crystal, space group, system, theory, static dielectric constant used in AMSET, polar phonon effective energy ħω_eff [meV]
PbIn3Ni4Zr4Li3, R3m, "temperature: 300, bands: hse06, carriers: electrons, doping: 19", phonons at Γ and the response to a field (r2SCAN), 31.6, 28
Pt2KSe3, R-3m, -, phonons at Γ and the response to a field (r2SCAN+rVV10), 11.1, 16
Ba4TiO6, R-3c, -, phonons at Γ and the response to a field (r2SCAN), 41.1, 56